Formula & Space group & Case & Functional & Result \\
\hline
MgAg₂SiTe₄(101) surface & I4̄2m, tetragonal & - & r²SCAN+rVV10 & specific surface energy 0.41 J/m2 \\
FePd5Te & P4/mmm & - & HSE06 & theoretical band gap 0.00 eV \\
Fe₃V₂Ge₂ & R3m, rhombohedral & - & GW (G0W0 from r²SCAN) & QP renormalization factor Z_VBM 0.69; quasiparticle weight at the conduction band minimum 0.69 \\
WTi₂C₃ & P3̄m1, trigonal & spin-orbit: if heavy & Eliashberg theory (on r²SCAN's linear response, with PBEsol's spin-orbit correction) & isotropic Migdal–Eliashberg critical temperature 10.6 K; Tc (anisotropic Eliashberg, r2SCAN, any SOC correction included) 10.9 K; dimensionless e-ph coupling constant 0.96; r2SCAN logarithmically averaged phonon energy ħω_log, with the spin-orbit coupling correction if any 18.4 meV; Sommerfeld coefficient γ (r2SCAN, SOC-corrected where applicable) 7.44 mJ/(mol K²); intrinsic London penetration depth from r²SCAN, with any correction for spin-orbit coupling 58 nm \\